Computed values

* Sc2SbSe in Pnma, (001) slab, top layer Sc, then Sb: r2SCAN displacement of surface scandium atoms away from the middle of the slab -0.47 Å
* Cu4InAl in C2/m: PBEsol volume per atom 13.4 Å³/atom
* FeCoAg2 in P4/mmm: r2SCAN theoretical density 9.42 g cm⁻³, decomposition energy (negative if stable) 286 meV per atom, cohesive energy (E_coh) 3.61 eV/atom, density of states at the Fermi energy 0.40 per eV per atom
* C20H14N4O4 in P-1: r2SCAN+rVV10 elastic stiffness C45 -1.1 GPa, elastic stiffness C46 -1.8 GPa, elastic stiffness C56 0.3 GPa